L10 PdPt (P4/mmm) by GGA-PBE => unit cell volume 30.82 Å³, number of atoms in the cell 2
Mg₂Tc₃Ge (P6₃/mmc, No. 194) by GGA-PBEsol => unit cell volume (Z = 2) 192.5 Å³
D023 hafnium trialuminide (I4/mmm, No. 139) by r²SCAN => unit cell volume 269.1 Å³, number of atoms in the cell 16, volume per atom 16.82 Å³
Sc₃AlN₄ (Pm3̄m, No. 221) by PET-OMAD-S (machine-learned potential) => unit cell volume 84.43 Å³, number of atoms in the cell 8, volume per atom 10.55 Å³
MgY₂Ge₂ (P4/mbm, No. 127) by GGA-PBE => unit cell volume 228.5 Å³, number of atoms in the cell 10
ZrTiGe₂ (Pmmn, No. 59) by PET-OMat-S (machine-learned potential) => unit cell volume (8 atoms) 142.9 Å³
FeRh (R-3m) by r²SCAN => unit cell volume (hexagonal axes, Z = 3) 78.48 Å³
Ca₄MgCu (F4̄3m, No. 216) by r²SCAN => unit cell volume 3092 Å³, number of formula units Z 16
Ce₃Ga₃Ge₂O₁₀S₃ (P6̄2c, No. 190) by HSE => unit cell volume (42 atoms) 659.0 Å³, volume per atom 15.69 Å³
Cs₂HfO₂(O₂) (Cmcm, No. 63) by r²SCAN => unit cell volume (28 atoms) 546.3 Å³
CaCu2P4 (I4/mmm) by SevenNet-0 (machine-learned potential) => unit cell volume (Z = 2) 254.1 Å³
ferruccite (sodium tetrafluoroborate) (Cmcm, No. 63) by GGA-PBEsol => unit cell volume 292.1 Å³, number of atoms in the cell 24
hcp titanium by SevenNet-l3i5 (machine-learned potential) => unit cell volume (2 atoms) 34.73 Å³, volume per atom 17.37 Å³
CsMg₄PAs₂ (P4/mmm, No. 123) by optPBE-vdW => unit cell volume 213.5 Å³, number of formula units Z 1
In2AlAs3 (I-4m2) by GGA-PBE => unit cell volume (12 atoms) 333.5 Å³, volume per atom 27.79 Å³
Zr₄Ag₃ (I4/mmm, No. 139) by PET-MAD-S 1.6 (machine-learned potential) => unit cell volume (14 atoms) 290.0 Å³, volume per atom 20.71 Å³
Ag₂Al₂Te₃Se (C2, No. 5) by HSE06+D3 => unit cell volume 443.8 Å³, number of formula units Z 2
CaInVF₆ (P312, No. 149) by GGA-PBEsol => unit cell volume 156.5 Å³, number of atoms in the cell 9, volume per atom 17.39 Å³
Sn(PO₄)F (Pnma, No. 62) by r²SCAN => unit cell volume (Z = 4) 359.0 Å³
anti-Ruddlesden-Popper Ca₄P₂O by r²SCAN => unit cell volume (Z = 2) 302.7 Å³
C₁₀H₈Cl₂CoN₂ (P1̄, No. 2) by r²SCAN+rVV10 => unit cell volume 504.6 Å³, number of formula units Z 2, volume per atom 10.97 Å³
Bi₆UO₁₂ (R3̄, No. 148) by r²SCAN => unit cell volume (hexagonal axes, 57 atoms) 936.5 Å³, volume per atom 16.43 Å³
Nb2PtAg3 (Pmm2) by GGA-PBEsol => unit cell volume 98.01 Å³, number of atoms in the cell 6
PdCuPSeS (Cmc21) by GGA-PBEsol => unit cell volume 345.8 Å³, number of formula units Z 4
Ta₂V₃Mo₃ (Pmm2, No. 25) by GGA-PBE => unit cell volume (Z = 1) 124.3 Å³, volume per atom 15.54 Å³
Al₃P₂As (I4̄m2, No. 119) by LDA => unit cell volume 249.9 Å³, number of atoms in the cell 12
V₂W₂CN₃ (Pmm2, No. 25) by PW91 => unit cell volume 77.78 Å³, number of atoms in the cell 8
CoCuAl4 (R-3m) by HSE => unit cell volume (hexagonal axes) 276.4 Å³, number of formula units Z 3
Pa₂Ni₈P (Amm2, No. 38) by r²SCAN => unit cell volume (Z = 2) 296.6 Å³, volume per atom 13.48 Å³
Ba5Sc2NbO9Br2 (P4mm) by r²SCAN+rVV10 => unit cell volume 679.1 Å³, number of formula units Z 2
C₉H₂₄Ga₂N₂ (P2/c, No. 13) by r²SCAN+rVV10 => unit cell volume 622.3 Å³, number of formula units Z 2, volume per atom 8.410 Å³
lithium thiogallate (Pna2₁, No. 33) by GGA-PBEsol => unit cell volume 322.6 Å³, number of formula units Z 4, volume per atom 20.17 Å³